First-principles data

Cs2NaAgBr6 (I4/mmm) by HSEsol -> unit cell volume 675.2 Å³, number of atoms in the cell 20, volume per atom 33.76 Å³
Ce2Co3IrB4C2 (C222) by MACE-MPA-0 (machine-learned potential) -> unit cell volume 271.7 Å³, number of atoms in the cell 24
SiGe (C2/m) by r2SCAN -> unit cell volume 341.6 Å³, number of atoms in the cell 16
FeSbO4 (Pnc2) by r²SCAN+rVV10 -> unit cell volume (Z = 2) 129.4 Å³
Ti3OsIr (I4mm) by PBEsol -> unit cell volume 146.8 Å³, number of atoms in the cell 10
Ga4NAs3 (P-43m) by PBEsol -> unit cell volume (Z = 1) 154.9 Å³
Mg3AsP (P3m1) by r²SCAN+rVV10 -> unit cell volume (Z = 1) 100.8 Å³
SrMg2P2O8 (R3m) by r²SCAN-L -> unit cell volume (hexagonal axes, Z = 3) 433.8 Å³
HfMo2CrN4 (P3m1) by r2SCAN -> unit cell volume 82.04 Å³, number of formula units Z 1
Ga2SnI6 (R3) by r²SCAN+rVV10 -> unit cell volume (hexagonal axes) 1077 Å³, number of formula units Z 3
Be2B24C (C222) by r2SCAN -> unit cell volume (108 atoms) 769.0 Å³
CaSO4 (I41/amd) by PET-OMat-S (machine-learned potential) -> unit cell volume 308.4 Å³, number of formula units Z 4, volume per atom 12.85 Å³
Ta5N3 (P6_3/mmc) by r2SCAN -> unit cell volume (16 atoms) 204.2 Å³
Sc2PtPd (P4/mmm) by SCAN -> unit cell volume (4 atoms) 69.81 Å³, volume per atom 17.45 Å³
hcp copper by MACE-MPA-0 (machine-learned potential) -> unit cell volume (2 atoms) 24.09 Å³
Ta2CoCu (I4/mmm) by PBEsol -> unit cell volume (Z = 4) 226.7 Å³, volume per atom 14.17 Å³
GaTiSbO6 (P42nm) by r²SCAN+rVV10 -> unit cell volume 190.4 Å³, number of atoms in the cell 18
Li2Pb2S3 (C2/m) by HSE06 -> unit cell volume 325.0 Å³, number of atoms in the cell 14
CrN (chromium mononitride) (P-6m2) by PBEsol -> unit cell volume (2 atoms) 15.69 Å³
HfTi3C4 (C2/m) by PBE -> unit cell volume 173.0 Å³, number of formula units Z 2
Y2TlP3 (P-6m2) by PET-MAD-S 1.6 (machine-learned potential) -> unit cell volume (6 atoms) 141.5 Å³
NaSrAsO4 (Pnma) by r2SCAN -> unit cell volume 438.8 Å³, number of formula units Z 4
MnF4 (manganese(IV) fluoride) (C2) by r²SCAN+U -> unit cell volume 226.4 Å³, number of atoms in the cell 20
ScZr5 (Cm) by r2SCAN -> unit cell volume 282.5 Å³, number of atoms in the cell 12